First-principles data

* MgO (Fm-3m): derived from diffusion Monte Carlo on cohesion (with LDA's fixed nodes) and from the RPA on formation and cohesion (on r2SCAN's orbitals) RPA underestimation of the cohesive energy 0.15 eV/atom